At the r2SCAN with HSE06 band edges level, a native O interstitial (Oᵢ) in Sr₂GeO₄ [P2₁/c, monoclinic] (optimal growth conditions for forming the defect) shows a formation energy with Fermi level in mid gap of 2.07 eV. At the r2SCAN with HSE06 band edges level, F on O's site in Ca3Zn3Te2O12 [Ia-3d] (in the growth that favours it most) (remark: further charges may be stable) shows a formation energy with Fermi level in mid gap of 0.42 eV. According to r2SCAN+rVV10 with HSE06 band edges, a vacant Te site (Vac_{Te}) in SrTeSe₃ [Pnma, orthorhombic] (optimal growth conditions for forming the defect) has a formation energy with Fermi level in mid gap of 0.82 eV. At the r2SCAN with HSE06 band edges level, a vacant Mg site (Vac_{Mg}) in MgTe₂O₅ [Pbcn, orthorhombic] (optimal growth conditions for forming the defect) shows a formation energy with Fermi level in mid gap of 0.58 eV. At the r2SCAN+rVV10 with HSE06 band edges level, interstitial O in α-V2O5 [Pmmn] (in the growth that favours it most) (remark: further charges may be stable) shows a formation energy with Fermi level in mid gap of 1.83 eV. According to r2SCAN+rVV10 with HSE06 band edges, a Se antisite on the S site (Se_{S}) in ordered GeSe₀.₈₇₅S₀.₁₂₅ [P1̄, triclinic] (optimal growth conditions for forming the defect) has a formation energy with Fermi level in mid gap of -0.02 eV. At the r2SCAN with HSE06 band edges level, a La-on-Ca substitution (La_{Ca}) in walstromite (Ca₂BaSi₃O₉) (most favourable growth environment for this defect, position 2i, (x, y, z) = (0.27, 0.22, 0.49)) (remark: further charges may be stable) shows a formation energy with Fermi level in mid gap of -0.76 eV. At the r2SCAN with HSE06 band edges level, a F-on-O substitution (F_{O}) in double perovskite TaInBa₂O₆ (optimal growth conditions for forming the defect) (remark: further charges may be stable) shows a formation energy with Fermi level in mid gap of 0.43 eV.